DFT-r2SCAN predicts that CaMg₂OsH₈ (space group P-3m1, trigonal) has a dS/dΩ of the strongest Raman line within 1800–2800 cm⁻¹ of 594.2 10⁻⁹ per cm and steradian.